Computed values

Formula	Symmetry	Method	Bulk modulus [GPa]	expt.
YCuTe2	P3m1, no. 156	r2SCAN+rVV10	57	-
MnCo2Zn	Fm-3m	DFT-r2SCAN	145	-
BaCdSn	P63/mmc, no. 194	DFT-r2SCAN	35	-
TiNb2MoC4	P3m1, no. 156	DFT-r2SCAN	311	-
Hg4CdTe5	Imm2, no. 44	Stillinger-Weber (force field)	42	-
B2 TiRu	Pm-3m, no. 221	DFT-PBEsol	234	-
spinel CuRh2S4	Fd-3m	DFT-r2SCAN	120	-
YReSi	Pnma, no. 62	DFT-r2SCAN	130	-
Sr3Ga3Si2GeH3	R3	DFT-PBEsol	54	-
NbSb2	C2/m, no. 12	DFT-PBEsol	109	-
CaMgSi2O6	R-3	PET-OMAD-S (machine-learned potential)	139	CaMgSi2O6 (diopside, C2/c): bulk modulus = 113 GPa (single crystal, isothermal, static compression)
NiGeAs2O6	R3, no. 146	r2SCAN+rVV10	52	-
Na4Mg3ZnAs4	I-42m, no. 121	PET-OMAD-S (machine-learned potential)	34	-
TaWMoN3	P3m1, no. 156	DFT-r2SCAN	370	-
Ni4BeSi	P4/mmm, no. 123	DFT-r2SCAN	225	-
HfTiNi2Sn2	P-4m2, no. 115	DFT-PBEsol	138	-